formula & symmetry & method & result \\
\hline
Sb$_2$SiO$_5$ & C2/c & r²SCAN+rVV10 & magnetic moment 0.00 μB/formula unit \\
BaCuSb & P6$_3$/mmc & GGA-PBE & magnetic moment per formula unit 0.00 μB \\
Ti$_3$OsIr & I4mm & r²SCAN & total magnetic moment 0.00 μB/formula unit \\
CaMg$_{14}$FeO$_{16}$ & P4/mmm & r²SCAN+U & magnetic moment 0.00 μB per formula unit \\
Rh$_3$Ni & Pm$\bar{3}$m & LDA & total magnetic moment 1.59 μB/formula unit \\
D023 MgAg$_3$ & - & r²SCAN & net moment per formula unit 0.00 μB \\
Sn2As2Te5 & P-3m1 & r²SCAN+rVV10 & net moment per formula unit 0.00 μB \\
K2PdO2 & Immm & r²SCAN & magnetic moment 0.00 μB per formula unit \\
Sc$_8$InSe$_4$ & I4/m & r²SCAN & magnetic moment 0.00 μB per formula unit \\
BaTiS$_3$ & P6$_3$cm & r²SCANh & total spin moment per formula unit 0.00 μB \\
Rb$_6$PbBr$_8$ & R$\bar{3}$ & r²SCAN+rVV10 & magnetic moment per formula unit 0.00 μB \\
LuCu$_3$O$_3$ & Im$\bar{3}$ & r²SCANh & total magnetic moment per formula unit 0.00 μB \\